DFT results

AlNbN$_{2}$Br$_{2}$ (Pm, no. 6) by PBE+D3(BJ) -> conventional cell volume (6 atoms) 103.6 Å³, volume per atom 17.27 Å³
RbKLiP (P6$_{3}$mc, no. 186) by PET-OMat-S (machine-learned potential) (remark: doubtful: it relaxed to a cell whose proportions differ from the given one's by over 8%) -> conventional cell volume 267.1 Å³, number of atoms in the cell 8
CrFe$_{3}$ (Immm, no. 71) by DFT (r2SCAN) -> conventional cell volume 94.56 Å³, number of formula units Z 2
Ti$_{3}$NbSe$_{3}$Te$_{5}$ (P3m1, no. 156) by rev-vdW-DF2 -> conventional cell volume 302.5 Å³, number of atoms in the cell 12
WAsO4 (P21) by r²SCAN+rVV10 -> conventional cell volume 685.9 Å³, number of formula units Z 8
BaN7OThY6 (P4/mmm, tetragonal) by r²SCAN+rVV10 -> conventional cell volume (Z = 1) 252.5 Å³
Cd$_{3}$ZnS$_{3}$Te (Pm, no. 6) by SevenNet-0 (machine-learned potential) -> conventional cell volume 215.5 Å³, number of formula units Z 1, volume per atom 26.93 Å³
Cs$_{2}$CuO$_{2}$ (I4/mmm, no. 139) by PET-OMat-S (machine-learned potential) -> conventional cell volume (Z = 2) 270.3 Å³